When Fe5Co4Al (P4/mmm) (compare: mixture) is calculated with LDA against the same mixture relaxed again, the LDA energy relative to the mixture of competing phases is 55 meV atom⁻¹.